LiCo5Se8 (F-43m)
functional: r2SCAN meta-GGA
energy above the convex hull: 18 meV atom⁻¹
cohesion energy: 3.68 eV per atom
total density of states (TDOS) at EF: 0.31 per eV per atom
Sommerfeld parameter γ from the bare DOS at EF: 10.1 mJ/(mol K²)
ρ_calc: 6.14 g/cm³